Computed values

formula & symmetry & theory & result \\
\hline
NaFeGa4O8 & Pm & r2SCAN+U & cell volume V 595.8 Å³; number of formula units Z 4 \\
Mn2HfSi2 & Pbcm & PBE & cell volume V (Z = 4) 271.0 Å³ \\
GeS & R3m & PBEsol & cell volume V (hexagonal axes, Z = 3) 115.1 Å³ \\
tongbaite (Cr$_3$C$_2$) & - & BEEF-vdW & cell volume V (Z = 4) 175.8 Å³; volume per atom 8.790 Å³ \\
CdIn2O4 & P-42m & r²SCAN & cell volume V (7 atoms) 123.0 Å³ \\
Rb$_3$DyV$_2$O$_8$ & P$\bar{3}$m1, #164 & r²SCAN & cell volume V 244.4 Å³; number of atoms in the cell 14; volume per atom 17.46 Å³ \\
NbMoGe$_4$ & C2/m, #12 & SevenNet-0 (machine-learned potential) & cell volume V 195.4 Å³; number of formula units Z 2; volume per atom 16.28 Å³ \\
Na$_2$BeGeSe$_2$S$_2$ & C2, #5 & r²SCAN & cell volume V 357.7 Å³; number of atoms in the cell 16 \\
Sc$_3$Ge$_4$ & Cmcm, #63 & MACE-MPA-0 (machine-learned potential) & cell volume V (28 atoms) 535.7 Å³ \\
Hf3GeC2 & R-3m & r²SCAN & cell volume V (hexagonal axes) 530.3 Å³; number of atoms in the cell 36 \\
Tl$_2$Se$_5$ & C2/m, #12 & PET-OMat-S (machine-learned potential) & cell volume V 412.9 Å³; number of atoms in the cell 14 \\
Sr$_{16}$PdSn$_7$O$_{32}$ & P2/m, #10 & r2SCANh & cell volume V (Z = 1) 818.7 Å³ \\
CoNiAl$_6$ & P$\bar{6}$m2, #187 & r²SCAN & cell volume V (Z = 1) 111.1 Å³ \\
Nb$_5$Si$_3$ & I4/mcm, #140 & HSE06 & cell volume V 508.2 Å³; number of atoms in the cell 32 \\
Mo$_4$S$_7$Te & R3m, #160 & HSE06 & cell volume V (hexagonal axes) 681.5 Å³; number of formula units Z 3 \\
Hf$_4$Be$_2$GeSiTe$_2$ & Pmm2, #25 & r2SCAN+rVV10 & cell volume V 179.0 Å³; number of atoms in the cell 10 \\
orthorhombic Cu$_3$Ge & - & HSE06 & cell volume V (Z = 2) 102.0 Å³; volume per atom 12.75 Å³ \\
Mg2STe & P3m1 & HSE06 & cell volume V 110.9 Å³; number of formula units Z 1 \\
Ti$_2$CN & Pmmn, #59 & PBEsol & cell volume V 76.78 Å³; number of atoms in the cell 8 \\
Ti$_{13}$Ta$_2$NbN$_{16}$ & P4/mmm, #123 & r²SCAN & cell volume V (Z = 2) 622.7 Å³ \\
La2BiO2 & I4/mmm & PBEsol & cell volume V (10 atoms) 228.8 Å³; volume per atom 22.88 Å³ \\
TaNbW$_2$Ru$_4$Co$_8$ & I4mm, #107 & PBEsol & cell volume V 394.4 Å³; number of formula units Z 2 \\
B20 AlPt & P213 & PBEsol & cell volume V (8 atoms) 115.3 Å³ \\
Lu$_2$B$_3$ & R$\bar{3}$m, #166 & r²SCAN & cell volume V (hexagonal axes, Z = 6) 385.2 Å³ \\
CsICl$_6$ & R$\bar{3}$m, #166 & r²SCAN & cell volume V (hexagonal axes, 24 atoms) 789.9 Å³; volume per atom 32.91 Å³ \\
WTc2Si & Cm & r²SCAN & cell volume V 343.7 Å³; number of formula units Z 6 \\
Al$_2$AsBi & R3m, #160 & PBE & cell volume V (hexagonal axes) 337.3 Å³; number of atoms in the cell 12 \\
rock-salt HgO & Fm-3m & LDA & cell volume V 109.2 Å³; number of formula units Z 4 \\
cubic perovskite YAlO$_3$ & Pm$\bar{3}$m, #221 & r²SCAN & cell volume V (Z = 1) 49.90 Å³ \\
KCrSnO$_4$ & Cc, #9 & PBE+U & cell volume V (28 atoms) 513.2 Å³ \\
La$_3$PS$_2$ & C2/m, #12 & PBEsol & cell volume V 302.7 Å³; number of atoms in the cell 12 \\
Cd$_2$BN$_2$Cl & C2/c, #15 & PET-MAD-S 1.6 (machine-learned potential) & cell volume V 421.5 Å³; number of formula units Z 4; volume per atom 17.56 Å³ \\